KTlO2 (Fd-3m)
functional: DFT (PBEsol)
volume of the unit cell (32 atoms): 881.5 Å³
volume per atom: 27.55 Å³

FeIr6Cu (P4/mmm)
functional: hybrid DFT (HSE06)
remark: doubtful
volume of the unit cell (8 atoms): 110.0 Å³

zinc-blende GaP (F-43m)
functional: OFR2
volume of the unit cell (8 atoms): 160.2 Å³

V2RhNi8 (C2/m)
functional: MACE-MPA-0 (machine-learned potential)
volume of the unit cell: 253.7 Å³
number of formula units Z: 2

MgZn2Sb2 (P-3m1)
functional: PET-OMat-S (machine-learned potential)
volume of the unit cell: 120.8 Å³
number of formula units Z: 1
volume per atom: 24.16 Å³

inyoite (CaB3O3(OH)5·4H2O)
functional: r²SCANh
volume of the unit cell: 964.0 Å³
number of atoms in the cell: 116

ordered CaSi1.25Ge0.75 (R3m)
functional: PET-OMat-S (machine-learned potential)
volume of the unit cell (hexagonal axes): 837.9 Å³
number of atoms in the cell: 36

ScSbSeTe2 (R3m)
functional: DFT (LDA)
volume of the unit cell (hexagonal axes, 15 atoms): 411.0 Å³